Computed values

Within HSE06, KInMo2O8 (Pnma) is found to have a computed minimum direct band gap of 5.32 eV and a computed fundamental gap including spin–orbit effects of 5.30 eV.
Y3Te2Se (I4/mmm) was studied in r2SCAN+rVV10, where its bare Drude plasma energy equals 4.37 eV, its lowest principal unscreened plasma frequency equals 1.62 eV, its first (lowest) plasmon energy equals 2.29 eV, its transparency bandwidth above the plasmon resonance equals 0.00 eV, its localized surface plasmon resonance quality factor −ε_1/ε_2 at 633 nm equals 0.94 and its solar energy absorption of an opaque layer equals 43 %.
LaVI5O16 (P21/c) was studied in HSEsol, where its heat of formation equals -1.0 eV per atom.
CeNiSb2 (P21/m) was studied in r2SCAN, where its density of states at the Fermi level equals 0.74 per eV per atom.
Within r2SCAN, V4Rh4ZnIn3 (I4mm) is found to have a ρ of 8.858 g/cc, an average nearest-neighbour interatomic distance of 2.624 Å, a unit-cell edge length a of 4.178 Å, a c-axis length of 22.02 Å, a mean separation ⟨d⟩ between zinc and its 14 closest neighbors of 3.153 Å and a mean separation ⟨d⟩ between indium and its 14 closest neighbors of 3.192 Å.
Cs4PaO2(CO3)3 (C2/c) was studied in r2SCAN (remark: may be too low, without LO-TO splitting), where its max. phonon frequency equals 1519 1/cm.
Nb2RuZn3 (P63/mmc) was studied in r2SCAN, where its V_zz at the Nb nucleus equals 7.23 ×10²¹ V/m², its asymmetry parameter of the electric field gradient at Nb equals 0.00, its magnitude of e²qQ/h at the Nb site equals 55.9 MHz, its highest nuclear quadrupole resonance frequency of niobium equals 9.32 MHz, its V_zz at the Ru nucleus equals 2.82 ×10²¹ V/m² and its asymmetry parameter of the electric field gradient at Ru equals 0.00.
ZnSiO3 (Amm2) was studied in RPA@r2SCAN, where its heat of formation equals -2.4 eV per atom. Experimentally, ZnSiO3 (phase not stated) has a formation enthalpy of -1232 kJ/mol (298 K).